Calculated properties

formula; symmetry; theory; remark; result
trigonal In3AsSb2; P3m1; GGA-PBEsol; -; unit cell volume (Z = 1) 194.9 Å³
stannite-type Cu2MnSnS4; -; GGA-PBEsol; -; "unit cell volume 313.7 Å³; number of formula units Z 2; volume per atom 19.61 Å³"
tetragonal CaCuAl; P4/nmm; GGA-PBEsol; -; unit-cell volume (6 atoms) 121.2 Å³
monoclinic Ta2BeB; P21/m; r²SCAN; -; "unit cell volume 95.92 Å³; number of formula units Z 2"
tetragonal Ru4Al; I4/m; r²SCAN; -; "unit-cell volume 137.1 Å³; number of formula units Z 2; volume per atom 13.71 Å³"
Sr2NBr; R-3m; WC; -; "conventional cell volume (hexagonal axes) 286.4 Å³; number of atoms in the cell 12"
monoclinic Pb2Mn3(HPO4)2(PO4)2; P21/c; r²SCAN+U; -; "unit cell volume (Z = 2) 669.1 Å³; volume per atom 12.39 Å³"
Mo3Be; Cmcm; r²SCAN; -; "volume of the conventional unit cell 217.6 Å³; number of atoms in the cell 16"
cubic Cs2RbRhCl6; Fm-3m; WC; -; unit-cell volume (40 atoms) 1198 Å³
Co; I-43m; GGA-PBE; -; "volume of the conventional unit cell 643.5 Å³; number of atoms in the cell 58; volume per atom 11.09 Å³"
orthorhombic C6H15Cl3CuN2O; Pna21; CHGNet 0.3.0+D3(BJ) (machine-learned potential); -; "unit cell volume 1024 Å³; number of atoms in the cell 112"
hexagonal AuPbGe; P63mc; r²SCAN+rVV10; -; "volume of the conventional unit cell 140.7 Å³; number of formula units Z 2"
Ti2RhN; R-3m; BEEF-vdW; -; "volume of the unit cell (hexagonal axes) 150.9 Å³; number of formula units Z 3"
rock salt BP; -; MACE-MPA-0 (machine-learned potential); -; "cell volume 82.04 Å³; number of atoms in the cell 8"
tetragonal ThSi2; I41/amd; GGA-PBE; -; "unit cell volume 246.7 Å³; number of atoms in the cell 12"
monoclinic Co2Zr3Ge4; C2/m; PET-OMat-S (machine-learned potential); -; "volume of the conventional unit cell 298.6 Å³; number of atoms in the cell 18"
tetragonal TiAg3; I4/mmm; GGA-PBEsol; -; unit cell volume (8 atoms) 131.5 Å³
rhombohedral Hf2ZrN2; R-3m; r²SCAN+rVV10; -; "unit cell volume (hexagonal axes, 15 atoms) 209.2 Å³; volume per atom 13.95 Å³"
CaSnMoO6; P312; GGA-PBE; -; "cell volume V 125.6 Å³; number of formula units Z 1; volume per atom 13.95 Å³"
Zr3TiSb4; P-3m1; MACE-MPA-0 (machine-learned potential); -; "volume of the unit cell 381.7 Å³; number of atoms in the cell 16"
tetragonal NiFeSe2; P-4m2; r²SCAN+rVV10; "not the ground state; doubtful"; cell volume (4 atoms) 77.66 Å³
Zr2TiN3; P-62c; r²SCAN; -; conventional cell volume (Z = 2) 146.8 Å³
tetragonal Cd2SeTe; P-4m2; GGA-PBE; -; "unit-cell volume 130.5 Å³; number of formula units Z 1; volume per atom 32.63 Å³"
Lu2CH2; P-3m1; r²SCAN; -; unit cell volume (5 atoms) 62.35 Å³
orthorhombic Cd4ZnSe2Te3; Imm2; PET-OMat-S (machine-learned potential); -; "unit-cell volume 646.1 Å³; number of formula units Z 2; volume per atom 32.30 Å³"
hexagonal ZnTi3N2; P63/mmc; r²SCAN; -; volume of the conventional unit cell (Z = 2) 142.3 Å³
trigonal ordered Ga0.5Al0.5N; P3m1; HSE; -; "unit cell volume 43.52 Å³; number of atoms in the cell 4; volume per atom 10.88 Å³"
orthorhombic Ba4Ru3O10; Cmce; GGA-PBE; -; "unit cell volume 1023 Å³; number of atoms in the cell 68"
trigonal SrCd2Sb2; P-3m1; r²SCANh; -; volume of the unit cell (5 atoms) 153.5 Å³
RhAl3; Pm-3m; DFT-LDA; -; volume of the conventional unit cell (4 atoms) 55.67 Å³
orthorhombic TiSi; Cmmm; r²SCAN; doubtful: a label or description may not fit the structure that was computed; "unit cell volume 57.61 Å³; number of formula units Z 2"
orthorhombic BaZnS2; Pnma; r²SCAN+rVV10; -; "volume of the unit cell 390.9 Å³; number of formula units Z 4"